DFT results

Formula; Theory; Remark; Work of separation [J/m²]
monoclinic LaTaO4(001) covered by rhombohedral Bi4Se3(0001); r²SCAN+rVV10; this method failed a lab check: work of separation; 0.38